Calculated properties

Compound & Space group & Functional & Result \\
\hline
HfGeSe & P4/nmm & GGA-PBEsol & absolute entropy at 298.15 K 98.79 J/(mol K) \\
LaPt3Ga4 & P4/mmm & r2SCAN meta-GGA & hull distance 31 meV/atom; atomisation energy per atom 4.93 eV/atom; density of states at the Fermi level 0.48 per eV per atom; bare Sommerfeld coefficient 9.04 mJ/(mol K²); density 11 g/cc; SOC-corrected formation energy -0.869 eV/atom \\
YAgHfS$_{4}$ & Imma & r2SCAN meta-GGA & heat capacity at constant volume (50 K) 49.7 J/(mol K); heat capacity at constant volume (100 K) 99.4 J/(mol K); heat capacity at constant volume (200 K) 146.3 J/(mol K); heat capacity at constant volume (298 K) 161.0 J/(mol K); heat capacity at constant volume (600 K) 170.8 J/(mol K); heat capacity at constant volume (1000 K) 173.6 J/(mol K) \\
double perovskite Eu$_{2}$HoTaO$_{6}$ & - & r2SCAN meta-GGA & vibrational contribution to the entropy at 50 K 26 J/(mol K); vibrational contribution to the entropy at 100 K 80 J/(mol K); vibrational contribution to the entropy at 200 K 178 J/(mol K); vibrational contribution to the entropy at 298 K 254 J/(mol K); vibrational contribution to the entropy at 600 K 411 J/(mol K); vibrational contribution to the entropy at 1000 K 534 J/(mol K) \\